Simulation summary

Compound & Symmetry & Theory & Result \\
\hline
Sc2ZrPt & Cmcm & r2SCAN & Sc local moment 0.06 μ_B; Zr local moment 0.08 μ_B; Pt local moment 0.03 μ_B \\
Cd2PaVO6 & R3 & r2SCAN & Pa local moment 0.05 μ_B; V local moment 1.51 μ_B \\